Calculated properties

Formula & Symmetry & Case & Method & Remark & Result \\
\hline
SnZnF6 & No. 148 & vacancy on the F sublattice (VF) & HSE06 & - & transition level above valence band (+1/0) 4.76 eV; transition level below conduction band (+1/0) 1.60 eV; transition level above valence band (0/-1) 4.91 eV; transition level below conduction band (0/-1) 1.44 eV \\
Zn2Si2As3P & No. 5 & As-site O (OAs), site at 0 0.27 0, multiplicity 2, Wyckoff letter a & r²SCAN with HSE06 band edges & - & transition level above valence band (+1/-1) 1.18 eV; transition level below conduction band (+1/-1) 0.61 eV \\
zinc-blende GaSb & - & Ga-site Mg (MgGa) & HSE06 & - & transition level above valence band (0/-1) 0.02 eV; transition level below conduction band (0/-1) 0.86 eV \\
TaSr2N3 & No. 36 & Ta-site W (WTa) & r²SCAN with HSE06 band edges & further charges may be stable & transition level above valence band (+1/0) 2.65 eV \\
VMg2N3 & No. 36 & Mg-site Al (Al_Mg) & r²SCAN with HSE06 band edges & - & transition level above valence band (+1/0) 2.48 eV; transition level below conduction band (+1/0) 0.58 eV \\
ordered Ga0.75Al0.25N & No. 8 & N antisite on the Al site (NAl) & DD-RSH-CAM & - & transition level above valence band (+2/+1) 1.02 eV; transition level below conduction band (+2/+1) 3.24 eV; transition level above valence band (+1/0) 2.42 eV; transition level below conduction band (+1/0) 1.85 eV; transition level above valence band (0/-1) 2.60 eV; transition level below conduction band (0/-1) 1.66 eV \\
monoclinic HfO2 & - & Hf-site Ba adjacent to Hf-site La (BaHf–LaHf) & r2SCAN & the host may rearrange around Ba_Hf–La_Hf(-1) & transition level above valence band (-1/-3) 0.97 eV \\
TiGeO4 & P21/c & Cl on O's site, site 4e at 0.35 0.7 0.66 & r²SCAN with HSE06 band edges & further charges may be stable & transition level above valence band (+1/0) 3.13 eV; transition level below conduction band (+1/0) 0.09 eV \\
GaInO3 & No. 148 & vacancy on the In sublattice (VIn) & HSE06 & - & transition level above valence band (-1/-3) 1.98 eV; transition level below conduction band (-1/-3) 1.43 eV \\
Nb2ZrZnO8 & No. 3 & vacancy on the Nb sublattice (VNb), Wyck. 1d, x/a = 0.5, y/b = 0.89, z/c = 0.5 & DD-RSH-CAM & - & transition level above valence band (+3/+2) 1.28 eV; transition level below conduction band (+3/+2) 4.54 eV; transition level above valence band (0/-1) 2.40 eV; transition level below conduction band (0/-1) 3.42 eV; transition level above valence band (-1/-5) 3.02 eV; transition level below conduction band (-1/-5) 2.80 eV \\
SbAsSe3 & Pnma & Sb vacancy & HSE06 & - & transition level above valence band (-1/-3) 0.44 eV; transition level below conduction band (-1/-3) 0.49 eV \\
BeNa2B2O5 & No. 15 & Be-site Li (LiBe) & r²SCAN with HSE06 band edges & further charges may be stable & transition level above valence band (0/-1) 2.63 eV; transition level below conduction band (0/-1) 4.13 eV \\
SiSe2 & No. 122 & Si antisite on the Se site (SiSe) & HSE06 & - & transition level above valence band (+2/+1) 0.60 eV; transition level below conduction band (+2/+1) 2.67 eV; transition level above valence band (+1/0) 0.85 eV; transition level below conduction band (+1/0) 2.43 eV; transition level above valence band (0/-1) 1.92 eV; transition level below conduction band (0/-1) 1.36 eV \\
α-Si3N4 & P31c & Be on Si's site, site 6c at 0.09 0.83 0.29 & DD-RSH-CAM & further charges may be stable & transition level above valence band (0/-1) 1.59 eV; transition level below conduction band (0/-1) 5.70 eV; transition level above valence band (-1/-2) 2.44 eV; transition level below conduction band (-1/-2) 4.86 eV \\
Cs2Rb3Br5 & C2/m & interstitial Cs & r²SCAN+rVV10 with HSE06 band edges & - & transition level above valence band (+1/0) 4.99 eV; transition level below conduction band (+1/0) 0.21 eV \\
SnTiO4 & No. 8 & Ti-site Al (AlTi), site at 0 0 0, multiplicity 2, Wyckoff letter a & HSE06 & - & transition level above valence band (+1/-1) 0.76 eV; transition level below conduction band (+1/-1) 2.91 eV \\